Computed values

| crystal | space group | method | maximum longitudinal piezoelectric coefficient e_33* [C/m²] | max. longitudinal piezo coefficient d [pC/N] | largest shear component of the piezoelectric strain tensor [pC/N] | absolute value of the hydrostatic piezoelectric modulus d_h [pC/N] | largest longitudinal open-circuit electric field per unit uniaxial stress [mV m/N] | (k_t²)_max [%] |
|---|---|---|---|---|---|---|---|---|
| Hg₃ZnS₄ | #215 | r2SCAN+rVV10 and r2SCAN | 0.83 | 17.0 | 29.5 | 0.0 | 89.1 | 3.9 |
| MgZnTeSe | #160 | r2SCAN+rVV10 and r2SCAN | 0.17 | 3.0 | 4.5 | 0.3 | 40.2 | 0.5 |